DFT results

Task: estimate the r²SCAN+D4 result for tetragonal AcHO in P4_2/mmc.
Answer: magnetic moment 0.00 μB/formula unit

Task: estimate the r²SCAN+rVV10 result for orthorhombic InGaBr2 in Pmma.
Answer: magnetic moment 0.00 μB/formula unit

Task: estimate the r²SCAN+D4 result for tetragonal CdCl2 in P4_2/nmc.
Answer: magnetic moment 0.00 μB/formula unit

Q: What does DFT-r2SCAN give for LaNiO3 in Pnma?
A: The magnetic moment is 1.0 μB/formula unit.

Task: estimate the mBEEF result for monoclinic Rb2PuO2Cl4 in C2/m (remark: other calculations of this phase find no net moment).
Answer: magnetic moment 2.00 μB/formula unit

Task: estimate the DFT-r2SCAN result for CaMg3GeN4 in Cm.
Answer: magnetic moment 0.00 μB/formula unit

Q: What does DFT-r2SCAN give for tetragonal CeCdV2O8 in I-4m2?
A: The magnetic moment is 0.00 μB/formula unit.

Task: estimate the DFT-r2SCAN result for rhombohedral LaFe2Ge in R-3m (remark: another spin order may be lower).
Answer: magnetic moment 3.99 μB/formula unit

Q: What does DFT-PBE give for KNbF6 in Cmcm?
A: The magnetic moment is 0.00 μB/formula unit.

Task: estimate the DFT-PBEsol result for Zr4CrC2N3 in I4mm (remark: not the ground state).
Answer: magnetic moment 1.95 μB/formula unit

Q: What does r²SCAN+U give for orthorhombic MgMn4O8 in Imm2?
A: The magnetic moment is 6.00 μB/formula unit.

Q: What does r²SCAN+rVV10 give for InAlTe2 in Pmn21?
A: The magnetic moment is 0.00 μB/formula unit.

Q: What does DFT-r2SCAN give for hexagonal Ni6Si2B in P-62m?
A: The magnetic moment is 0.00 μB/formula unit.

Task: estimate the DFT-r2SCAN result for tetragonal Mo6AgC in P4mm.
Answer: magnetic moment 0.00 μB/formula unit

Task: estimate the DFT (LDA) result for tetragonal CaMnAs in P4/nmm.
Answer: magnetic moment 2.11 μB/formula unit

Q: What does r²SCAN+rVV10 give for orthorhombic AgS in Pnnm?
A: The magnetic moment is 0.00 μB/formula unit.

Q: What does DFT-PBE give for YFe10Si2 in Immm?
A: The magnetic moment is 20.12 μB/formula unit.

Q: What does r²SCAN+U+rVV10 give for cubic ScTi3O6 in I2_13?
A: The magnetic moment is 3.0 μB/formula unit.

Q: What does DFT-r2SCAN give for hexagonal Co2CuGe2 in P-6m2?
A: The magnetic moment is 0.00 μB/formula unit.

Task: estimate the r²SCAN+U result for trigonal Ni2WO6 in P-3.
Answer: magnetic moment 1.00 μB/formula unit

Task: estimate the r²SCAN+rVV10 result for monoclinic TlBa2BiS4 in Cm.
Answer: magnetic moment 0.00 μB/formula unit

Q: What does r²SCAN+rVV10 give for Ba3In2O6 in I4/mmm?
A: The magnetic moment is 0.00 μB/formula unit.

Task: estimate the r²SCAN+rVV10 result for orthorhombic CsGeCl3 in Cmc2_1.
Answer: magnetic moment 0.00 μB/formula unit

Task: estimate the DFT-r2SCAN result for Y3Co3Cu in Cmcm.
Answer: magnetic moment 0.00 μB/formula unit